1. CuAgAl2S3Te in P1, No. 1, P1 ordered phase, 50% dissimilar pairs: HSE06 total energy minus that of the P1 configuration in which 67% of pairs are unlike 57.19 meV per atom
2. CuAgAl2S2Te2 in C2, No. 5, P1 ordered phase, 50% dissimilar pairs: r²SCAN total energy minus that of the P1 configuration in which 67% of pairs are unlike 20.64 meV per atom